First-principles data

With r2SCAN meta-GGA, we obtain for monoclinic CaLaCuGaO₅ (Cm, no. 8) an effective electron mass at 3° to the c direction of 0.98 m_0 and an effective mass of electrons at an angle of 3° to the normal of the (100) plane of 1.1 m_0. With r2SCAN+rVV10, we obtain for C15H11N3O3 (Cc) an effective electron mass in the b direction of 6.8 m_0 and an electron effective mass at 3° from the a axis of 10 m_0. Calculations on monoclinic TiC₅H₅Cl₃ (P2₁/m, no. 11) with r2SCAN+rVV10 yield an effective mass of electrons at an angle of 17° to the normal of the (100) plane of 16 m_0, an effective electron mass in the b direction of 16 m_0 and an effective electron mass at 17° to the c direction of 22 m_0. Calculations on monoclinic NaAgCuF₅ (C2/c, no. 15) with r2SCAN meta-GGA yield an effective electron mass at 3° to the c direction of 0.94 m_0, an effective electron mass in the b direction of 11 m_0 and an effective mass of electrons at an angle of 3° to the normal of the (100) plane of 19 m_0. With r2SCAN+rVV10, we obtain for hexagonal Ba₃PN (P6₃/mmc, no. 194) an electron effective mass in the ab plane of 0.31 m_0 and a c-axis electron effective mass of 1.2 m_0. Calculations on monoclinic Tl₃AgF₆ (C2/m, no. 12) with r2SCAN meta-GGA yield an effective electron mass in the b direction of 3.2 m_0, an effective mass of electrons at an angle of 6° to the normal of the (100) plane of 4.3 m_0 and an effective electron mass at 6° to the c direction of 9.3 m_0. Calculations on orthorhombic K₂NaCaCl₅ (Cmc2₁, no. 36) with r2SCAN+rVV10 yield an electron effective mass along [100] of 0.42 m_0, a c-axis electron effective mass of 0.57 m_0 and an effective electron mass in the b direction of 0.58 m_0. Calculations on Tl2U2S5 (Cmce) with r2SCAN+rVV10 yield a c-axis electron effective mass of 17 m_0 and an effective electron mass in the b direction of 20 m_0. With r2SCAN meta-GGA, we obtain for trigonal Rb₃PaU₂O₉ (P3̄m1, no. 164) an electron effective mass in the ab plane of 5.3 m_0 and a c-axis electron effective mass of 6.6 m_0. With r2SCAN meta-GGA, we obtain for BaCu3F9 (Amm2) an electron effective mass along [100] of 2.6 m_0, an effective electron mass in the b direction of 9.2 m_0 and a c-axis electron effective mass of 13 m_0. With r2SCAN+U+rVV10, we obtain for Rb2CrCl5 (P4/mmm) a c-axis electron effective mass of 0.32 m_0. Calculations on monoclinic RbTlMnSe₂ (C2/m, no. 12) with r2SCAN+rVV10 yield a c-axis electron effective mass of 0.45 m_0, an effective electron mass in the b direction of 0.45 m_0 and a conduction-band effective mass along the bc-plane normal of 24 m_0.